First-principles data

Compound; Space group; Functional; Result
HfMoB4; P6/mmm, No. 191; r2SCAN; "cell volume V 55.56 Å³; number of atoms in the cell 6"
K2CdPo2; Ibam, No. 72; r²SCAN+rVV10; volume of the unit cell (Z = 4) 795.6 Å³
Cu4Al4S4Te3Se; Pm, No. 6; r2SCAN; "volume of the conventional unit cell 351.5 Å³; number of formula units Z 1"
face-centered cubic Pd; -; PBEsol; unit cell volume (4 atoms) 57.89 Å³